Calculated properties

## rhombohedral W₂BeO₇ [R3]
r²SCAN results
net magnetic moment: 0.00 μB/formula unit

## orthorhombic CrRhBa₂O₅ [Fmmm]
r²SCAN results
remark: another spin order may be lower
magnetic moment per formula unit: 0.74 μB

## orthorhombic FeSc₃C₄ [Immm]
GGA-PBEsol results
magnetic moment per formula unit: 0.59 μB

## MnPt4Zn [P4/mmm]
DFT-LDA results
remark: not the ground state
net moment: 3.58 μB/formula unit

## FeCo2F9 [P1]
PBE+U results
net magnetic moment: 0.00 μB per formula unit

## rhombohedral bismuth arsenide [R3m]
vdW-DF3-opt2 results
magnetic moment per formula unit: 0.00 μB

## tetragonal strontium copper oxychloride [I4/mmm]
r2SCAN+rVV10 results
net magnetic moment: 0.00 μB per formula unit

## tetragonal InCuGeSe₄ [I4̄]
r2SCAN+rVV10 results
net moment per formula unit: 0.00 μB

## rock-salt europium sulfide [Fm3̄m]
r2SCAN+D4 results
net magnetic moment: 6.99 μB/formula unit

## orthorhombic Pd₂CuCsS₄ [Cmmm]
r²SCAN results
net magnetic moment: 0.00 μB/formula unit

## BaPd3Ag2 [P6/mmm]
r²SCAN results
net magnetic moment: 0.00 μB per formula unit

## triclinic Sn₂₄Ge₇SiO₄₀ [P1]
r2SCANh results
total magnetic moment: 0.00 μB per formula unit